AgMn4S8 (F-43m) / DFT (r2SCAN) / volume 19.1 Å³ per atom
ordered Mg₀.₈Zn₀.₂Se (I4̄, #82), (210) face / r²SCAN+rVV10 / surface ionization energy 6.37 eV
F-43m BeTe(110) on F-43m CuBr(110) / hybrid DFT (HSE06) (remark: not checked against measurements) / valence offset (film less substrate) 0.71 eV / conduction offset (film less substrate) 0.91 eV
CuPtF₆ (P1̄, #2), T/K = 300 / DFT (r2SCAN) / lattice thermal conductivity (a) 3.1 W/(m K) / lattice thermal conductivity (b) 3.0 W/(m K) / lattice thermal conductivity (c) 3.2 W/(m K)
ScInSn2 (P4/mmm) / DFT (r2SCAN) / electrons per atom (filled shells, Sc 3d) 1.9 / band centre from the Fermi level (filled shells, Sc 3d) -1.49 eV / electrons per atom (filled shells, In 5s) 1.4 / band centre from the Fermi level (filled shells, In 5s) -4.78 eV / electrons per atom (filled shells, In 5p) 1.8 / band centre from the Fermi level (filled shells, In 5p) -3.90 eV
tetragonal TbPO₄, free holes / hybrid DFT (HSE06) / highest power factor over relaxation time (300 K) 20 ×10¹⁰ W/(m K² s) / highest power factor over relaxation time (600 K) 52 ×10¹⁰ W/(m K² s) / highest power factor over relaxation time (900 K) 68 ×10¹⁰ W/(m K² s)
GaAlNAs (P3m1, #156), 9 GPa / DFT (r2SCAN) / change in volume -7.401 %
Sr2YPdO6 (P21/c) / DFT (r2SCAN) / field gradient Vzz (Sr) -4.17 ×10²¹ V/m² / field gradient's asymmetry (Sr) 0.58 / quadrupole coupling size (Sr) 30.8 MHz / highest NQR line (Sr) 4.98 MHz / field gradient Vzz (Y) 0.80 ×10²¹ V/m² / field gradient's asymmetry (Y) 0.83
Mg₂Rh₃Sb (P3̄m1, #164) / DFT (r2SCAN) / resistivity times mean free path along worst axis 19.3 ×10⁻¹⁶ Ω m²
Sc₅Te₈ (C2/m, #12) / r²SCAN+rVV10 / formation energy -1.36 eV per atom
K₃NaMoWO₈ (P3m1, #156), +1% strain applied along the [112̄0] axis / HSE06+BSE / binding energy of the lowest direct exciton 3.230 eV / refractive index at 589 nm with excitons 1.728
Be₃Si₂ (P3̄, #147) / DFT (r2SCAN) / formation energy 0.11 eV per atom
VCl₃ (R3̄, #148) / HSE06+D3 / magnetic moment 0.50 μB per atom
Mg₃NiCl₈ (R3̄m, #166) / r²SCAN+U+rVV10 / electron effective mass 5.00 electron masses
Ba3Zn4Sn2 (C2/m) / DFT (r2SCAN) (remark: metallic, and in good metals electrons carry most of the heat) / bulk over shear modulus 1.74 / longitudinal sound speed 3.43 km/s / transverse sound speed 1.96 km/s / mean sound speed 2.17 km/s / Debye temperature 207 K / minimum lattice thermal conductivity 0.42 W/(m K)
La₆MgCo₂ (C2/m, #12) / DFT (r2SCAN) / unscreened plasma energy of free electrons 2.50 eV / least unscreened plasma energy over polarisations 2.11 eV / lowest plasmon 10.78 eV / plasmonic quality −ε1/ε2 at 633 nm 0.15 / sunlight absorbed by an opaque piece 38 % / daylight through a 10 nm film 21 %
Na₄CeTb₃S₈ (R3̄m, #166) / DFT (r2SCAN) / electron mass (in the ab plane) 0.62 m_e / electron mass (along c) 0.82 m_e
L-SbOF (Pnma) / DFT (r2SCAN) / shear modulus 10 GPa / Young's modulus 25 GPa
C₁₅H₁₆INO (P1̄, #2) / r²SCAN+rVV10 / energy above hull 191 meV/atom / cohesive energy 4.85 eV/atom / density 1.71 g/cm³ / formation energy with spin-orbit coupling -0.085 eV/atom
CoPS (Pmn2₁, #31) / DFT (r2SCAN) / elastic constant (C44) 148 GPa / elastic constant (C55) 96.2 GPa / elastic constant (C66) 149 GPa
Mg₅Pd₃ (I4/mcm, #140) / DFT (r2SCAN) / states at the Fermi level 0.37 per eV per atom
K₂NaBiBr₆ (P2₁/c, #14) / r²SCAN+rVV10 / mean Bader charge (K) 0.86 e / mean Bader charge (Na) 0.87 e / mean Bader charge (Bi) 1.54 e / mean Bader charge (Br) -0.69 e
NiCO₃ (R3̄c, #167), (101̄4) face, outermost layer O, subsurface NiCO / r²SCAN+U / moment within spheres of topmost atoms (Ni) 1.69 μB
La₃NiRh₂In₂Sn (Amm2, #38) / DFT (r2SCAN) / width of hyperbolic range 0.00 eV / mean interband ε2 from 800 to 2500 nm 34